When rhombohedral GaAlSb2 (space group R-3m) is calculated with LAK, the unit cell volume (hexagonal axes) is 300.5 Å³ and the number of formula units Z is 3.
When orthorhombic Fe2ScO2(BO3) (space group Pbam) is calculated with r2SCAN+U, the unit cell volume is 378.4 Å³ and the number of atoms in the cell is 36.
We ran DFT (LDA) on cubic CaAl2La (space group Fm-3m) and found that its unit cell volume (16 atoms) is 397.2 Å³.
We ran DFT-PBEsol on orthorhombic InAl2Sb3 (space group Imm2) and found that its unit cell volume is 371.5 Å³, its number of atoms in the cell is 12 and its volume per atom is 30.95 Å³.
When Hg2B2O5 (space group P-1) is calculated with DFT-PBEsol (remark: doubtful: it relaxed to a cell whose proportions differ from the given one's by over 8%), the unit cell volume is 256.9 Å³ and the number of atoms in the cell is 18.
We ran rVV10 on orthorhombic GeF2 (space group P212121) (remark: doubtful) and found that its unit cell volume (Z = 4) is 188.0 Å³.
We ran SevenNet-l3i5 (machine-learned potential) on rhombohedral Mg2RhCuO6 (space group R3) and found that its unit cell volume (hexagonal axes, 30 atoms) is 310.1 Å³ and its volume per atom is 10.34 Å³.
We ran DFT (r2SCAN) on orthorhombic ZrFe10Si2 (space group Immm) and found that its unit cell volume is 325.0 Å³ and its number of atoms in the cell is 26.